Compound & Symmetry & Method & Result \\
\hline
SnGe2O6 & C222 & rigid-ion Morse (force field) & unit cell volume (18 atoms) 345.7 Å³; volume per atom 19.21 Å³ \\
Be1 Na4 P2 & R-3m & DFT (r2SCAN) & unit cell volume (hexagonal axes, Z = 3) 488.9 Å³ \\
Pd1 Si2 Y1 Zn1 & I-4m2 & DFT (LDA) & unit cell volume (Z = 2) 161.0 Å³ \\
Ti2NiP2 & Cmc21 & DFT (r2SCAN) & unit cell volume (Z = 4) 279.8 Å³ \\
Au3 Ca1 Pd2 & P6/mmm & DFT (r2SCAN) & unit cell volume (6 atoms) 117.2 Å³ \\
Pd13Ga2 & C2/m & DFT (r2SCAN) & unit cell volume (Z = 2) 442.5 Å³; volume per atom 14.75 Å³ \\
Ni1 S2 Zr1 & P3m1 & r²SCAN+rVV10 & unit cell volume 67.28 Å³; number of atoms in the cell 4 \\
Ag2FeI4 & I-42m & r²SCANh & unit cell volume 525.4 Å³; number of atoms in the cell 14 \\
As3 In4 Sb1 & Amm2 & PET-MAD-S 1.6 (machine-learned potential) & unit cell volume 479.7 Å³; number of formula units Z 2; volume per atom 29.98 Å³ \\
H2 Li2 O1 S1 & Pmn21 & hybrid DFT (HSE06) & unit cell volume 133.3 Å³; number of formula units Z 2; volume per atom 11.11 Å³ \\
Ba2 Hf1 Nb1 Te6 & Cm & DFT (r2SCAN) & unit cell volume 1400 Å³; number of atoms in the cell 40 \\
Al1 Pt4 Sc1 & Pmn21 & DFT (r2SCAN) & unit cell volume (12 atoms) 186.0 Å³ \\